Ir3Te4Se2 (C2/m) | r2SCAN | interband ε2 (0.5 eV) 13 | interband ε2 (0.75 eV) 16 | interband ε2 (1 eV) 18 | interband ε2 (1.25 eV) 15 | interband ε2 (1.5 eV) 12 | interband ε2 (2 eV) 14
cubic PdPt₃ (Pm3̄m) | r2SCAN | nearest neighbours (Pd–Pt) 2.78 Å
rhombohedral K₃PbIrO₆ (R3̄c) | r2SCAN shifted to the HSE06 gap | refractive index at long wavelengths 2.47 | electronic permittivity 6.09 | birefringence at long wavelengths 1.170 | birefringence at 589 nm 4.669 | onset of direct absorption at 1 per μm 1.79 eV
trigonal BaPdTeO₆ (P312), Ba-on-Pd antisite defect (Ba_Pd) | r2SCAN with HSE06 band edges (remark: further charges may be stable) | unpaired electrons (charge -1) 1 | unpaired electrons (charge -2) 0.00
tetragonal AlAsO₄ (I4̄), 300 K | r2SCAN | cubic forces at classical thermal displacements percent of harmonic 14
tetragonal PmGdV₂O₈ (I4̄m2) | r2SCAN shifted to the HSE06 gap (remark: 4f levels left out) | onset of direct absorption at 1 per μm 4.80 eV | calculated onset above band gap 0.31 eV | onset of direct absorption at 10 per μm 5.21 eV | direct absorption at 589 nm 0.00 per μm | efficiency of an ideal solar cell 0.5 μm thick by direct absorption 0.0 %
tetragonal HfNiPdZn (I4̄m2) | r2SCAN | interband ε2 (0.5 eV) 48 | interband ε2 (0.75 eV) 38 | interband ε2 (1 eV) 35 | interband ε2 (1.25 eV) 30 | interband ε2 (1.5 eV) 28 | interband ε2 (2 eV) 23
triclinic Ti(IO₃)₄ (P1̄), n-type carriers | HSE06 + spin-orbit coupling | Seebeck coefficient at 300 K (doping 1e+18 per cm³) -478 μV/K | Seebeck coefficient at 300 K (doping 1e+19 per cm³) -284 μV/K | Seebeck coefficient at 300 K (doping 1e+20 per cm³) -120 μV/K | Seebeck coefficient at 300 K (doping 1e+21 per cm³) -53 μV/K
orthorhombic Ca₄Ga₃Si (Pmm2) | r2SCAN | resistivity times mean free path along worst axis 45.3 ×10⁻¹⁶ Ω m²
diamond cubic Si (Fd-3m), interstitial P | r2SCAN with HSE06 band edges | relaxation energy (hole capture at charge 0) 0.59 eV | mean phonon energy (hole capture at charge 0) 16 meV | lower bound on the Huang Rhys factor (hole capture at charge 0) 36.3 | classical barrier to nonradiative capture (hole capture at charge 0) 0.00 eV
orthorhombic OsOBr₂ (Immm) | HSE06 | calculated layer band gap 1.77 eV
tetragonal Ti₂CN (P4/mmm) | r2SCAN | mean interband ε2 from 800 to 2500 nm 12
trigonal MnS₂ (P3̄m1) | r2SCAN+rVV10 | net magnetic moment 0.00 μB/atom
tetragonal MgSO₄ (I4̄), ε_[001] = +0.5%, uniaxial | r2SCAN | energy relative to the unstrained cell 0.001 meV/atom | uniaxial stress, positive in tension 0.084 GPa
cubic Ba₂AlRuO₆ (Fm3̄m) | HSE06 | electronic permittivity 5.45 | refractive index 2.33 | birefringence 0.000 | reflectance below the gap 0.160 | electronic polarisability 17.5 Å³ per formula unit
monoclinic MoWRu₂Ni₄Si₁₀ (C2) | MACE-MPA-0 (machine-learned potential) | lowest optical phonon at the zone centre (negative if imaginary) 74.88 cm⁻¹
monoclinic Sc₃MgO (Cm) | r2SCAN | electrons outside the atoms per formula unit 0.20
rhombohedral AlGa (R3̄m), -1.5% biaxial strain parallel to (0001) | r2SCAN (remark: doubtful: the k-mesh, or the interpolation on it, may be too coarse) | lattice constant c 13.48 Å | density 4.954 g/cm³ | mean distance to the nearest neighbour 2.797 Å | shortest distance from Ga to its first shell of neighbours 2.797 Å | strain normal to the (0001) plane 0.875 %
triclinic NaSr₂OsO₆ (P1̄) | r2SCAN | states at Fermi level with spin-orbit coupling 0.35 per eV per atom
orthorhombic ScAlN₂ (Pmmn), ε_[100] = +1.5%, uniaxial | BLYP | energy relative to the unstrained cell 2.895 meV/atom | uniaxial stress, positive in tension 6.058 GPa
AgMg2AlSe4 (I-42m) | r2SCAN+rVV10 | depth of the self-trapped hole's level 0.47 eV | hole self-trapping energy 0.11 eV
monoclinic Li₂PtO₃ (C2/m), p-type carriers | r2SCAN + spin-orbit coupling (remark: The holes are so heavy that they may hop rather than move in bands, which the calculation assumes) | Seebeck coefficient at 600 K (doping 1e+18 per cm³) 841 μV/K | Seebeck coefficient at 600 K (doping 1e+19 per cm³) 642 μV/K | Seebeck coefficient at 600 K (doping 1e+20 per cm³) 444 μV/K | Seebeck coefficient at 600 K (doping 1e+21 per cm³) 244 μV/K
hexagonal SrNi₂Cu₃ (P6/mmm) | r2SCAN | electrons per atom (filled shells, Ni 3d) 9.1 | band centre from the Fermi level (filled shells, Ni 3d) -1.16 eV | electrons per atom (filled shells, Cu 3d) 9.8 | band centre from the Fermi level (filled shells, Cu 3d) -2.96 eV
orthorhombic Cs₂K₄Pd₃C₆ (C222₁) | r2SCAN | density 3.48 g/cm³ | energy above competing phases 25 meV/atom | cohesive energy 4.22 eV/atom
orthorhombic Mn₂Ni₅Ge (Pbam), neutral Ni-site vacancy (V_Ni) (site 2 of 3), 32-atom supercell | BEEF-vdW | density of states within about 0.4 eV of the Fermi level 0.568 states/eV per atom | spin polarisation near the Fermi level -13.29 % | net spin moment of the cell 37.59 μB | largest spin moment on one atom 3.537 μB
Tl3CuAu2Cl9 (P-3m1) | r2SCAN+rVV10 | nearest neighbours (Cu–Cl) 2.39 Å | nearest neighbours (Au–Cl) 2.50 Å | nearest neighbours (Tl–Cl) 3.42 Å
tetragonal TiPd₂ (I4/mmm), Au at the Ti position (Au_Ti), Au doping level: 11.1% | HSE06 | density of states within about 0.4 eV of the Fermi level 0.415 states/eV per atom
monoclinic Tl₂Dy₂NpS₆ (C2/m) | r2SCAN+rVV10 | electron mass (along a) 3.2 m_e | electron mass (along b) 3.8 m_e | electron mass (normal to the ab plane) 23 m_e
orthorhombic Ca₅Sn₂ (Cccm) | r2SCAN | net magnetic moment 0.00 μB/atom
cubic TiAuZn₂ (F4̄3m) | r2SCAN | interband ε2 (0.5 eV) 9.1 | interband ε2 (0.75 eV) 14 | interband ε2 (1 eV) 28 | interband ε2 (1.25 eV) 30 | interband ε2 (1.5 eV) 23 | interband ε2 (2 eV) 15
trigonal Sc₂CF₂ (P3̄m1), C-site vacancy (V_C) | r2SCAN+rVV10 with HSE06 band edges (remark: further charges may be stable) | transition level above valence band (+3/+2) 0.04 eV | transition level below conduction band (+3/+2) 1.81 eV | transition level above valence band (+2/+1) 1.77 eV | transition level below conduction band (+2/+1) 0.08 eV
tetragonal Ca₂GeN₂ (P4₂/mbc) | r2SCAN | mean Bader basin volume (Ca) 12.5 Å³ | mean Bader basin volume (Ge) 18.3 Å³ | mean Bader basin volume (N) 17.4 Å³